First-principles data

| compound | space group | theory | result |
|---|---|---|---|
| Sb2Si2O7 | P-1 | r2SCAN meta-GGA | unit cell volume 156.1 Å³; number of atoms in the cell 11 |
| Rh2B | Pnnm | r2SCAN meta-GGA | unit cell volume 71.58 Å³; number of atoms in the cell 6 |
| tetragonal MgTi4Co5 | P4/mmm, no. 123 | r2SCAN meta-GGA | cell volume (Z = 1) 134.5 Å³ |
| orthorhombic UBC | Cmcm, no. 63 | r2SCAN meta-GGA | unit cell volume 141.9 Å³; number of formula units Z 4 |